According to r²SCAN, Ni6ZnAl [P-6m2] has a net magnetic moment μ of 0.30 μ_B/atom. According to optB86b-vdW, As2TeS2 [Cmc2_1] has a net magnetic moment μ of 0.00 μ_B/atom. At the r²SCAN level, SrCu9Si4 [I4/mcm] shows a net magnetic moment μ of 0.00 μ_B/atom. At the r²SCAN level, SrNiPt [P6_3/mmc] shows a net magnetic moment μ of 0.00 μ_B/atom. According to PBEsol, Fe3Co3PdNi5 [Pmm2] has a net magnetic moment μ of 1.39 μ_B/atom. According to r2SCAN+rVV10, AgAuS [P21/m] has a net magnetic moment μ of 0.00 μ_B/atom. According to PBEsol, TiVGaN [P6_3mc] has a net magnetic moment μ of 0.00 μ_B/atom. According to r2SCAN+rVV10, KBeP3O9 [P2_12_12_1] has a net magnetic moment μ of 0.00 μ_B/atom.